First-principles data

## ZnIn2S4 (I-4)
r2SCAN+rVV10 results
conventional cell volume: 331.1 Å³
number of atoms in the cell: 14
volume per atom: 23.65 Å³

## Sc3AlSi2 (Immm)
optPBE-vdW results
cell volume V: 227.7 Å³
number of formula units Z: 2
volume per atom: 18.97 Å³

## Sr3Ge2B6O16 (#2)
r2SCAN meta-GGA results
volume of the unit cell: 295.4 Å³
number of atoms in the cell: 27

## NaCa2N (P-3m1)
r2SCAN meta-GGA results
cell volume V (Z = 1): 107.9 Å³
volume per atom: 26.97 Å³

## ScTiFe2 (#63)
GGA-PBEsol results
volume of the unit cell (Z = 4): 213.6 Å³
volume per atom: 13.35 Å³

## HfTi4N (#15)
GGA-PBEsol results
volume of the unit cell: 368.6 Å³
number of atoms in the cell: 24

## Co2HfSi2 (#139)
GGA-PBEsol results
conventional cell volume: 129.6 Å³
number of atoms in the cell: 10

## SnGeSi2O8 (#6)
r2SCAN+D3(BJ)-ATM results
conventional cell volume: 109.6 Å³
number of atoms in the cell: 12

## Cs2CaCd2S4 (#12)
optPBE-vdW results
cell volume: 536.2 Å³
number of atoms in the cell: 18

## ScHfIrCu (#216)
PET-OMat-S (machine-learned potential) results
unit-cell volume (Z = 4): 274.4 Å³
volume per atom: 17.15 Å³

## Ag6GeSO8 (#141)
GGA-PBEsol results
volume of the conventional unit cell (64 atoms): 865.6 Å³
volume per atom: 13.53 Å³

## MnAu4Mg3 (#139)
GGA-PBEsol results
cell volume V: 268.2 Å³
number of atoms in the cell: 16
volume per atom: 16.76 Å³

## CdWS4 (#88)
r2SCAN meta-GGA results
conventional cell volume: 650.1 Å³
number of atoms in the cell: 24

## MoNbSe4 (#187)
PBE+D3(BJ) results
cell volume V (Z = 1): 122.4 Å³

## TaNi3 (P21/m)
GGA-PBE results
conventional cell volume: 198.1 Å³
number of atoms in the cell: 16

## Ca3MgC6 (#6)
GGA-PBEsol results
unit-cell volume: 154.5 Å³
number of atoms in the cell: 10

## Ba2PtCuSb2 (P-6m2)
HSE06 hybrid DFT results
unit cell volume: 178.0 Å³
number of formula units Z: 1
volume per atom: 29.66 Å³

## C10H14O5 (P-1)
r2SCAN+rVV10 results
unit cell volume: 494.7 Å³
number of atoms in the cell: 58

## Sr2La2CuAgO8 (#38)
MACE-MPA-0 (machine-learned potential) results
unit cell volume: 398.7 Å³
number of atoms in the cell: 28
volume per atom: 14.24 Å³

## ErCoSi (#62)
r2SCAN meta-GGA results
unit cell volume (12 atoms): 194.4 Å³
volume per atom: 16.20 Å³

## FeSbO2F2 (C2/c)
r2SCAN+U results
unit cell volume: 318.2 Å³
number of formula units Z: 4

## RbHBrF (Cm)
r2SCAN+rVV10 results
cell volume (Z = 2): 183.4 Å³

## Li2Sc2SiS6 (#9)
GGA-PBEsol results
unit cell volume (44 atoms): 924.7 Å³
volume per atom: 21.02 Å³

## YSc3O6 (#206)
r2SCAN+rVV10 results
unit-cell volume: 1003 Å³
number of formula units Z: 8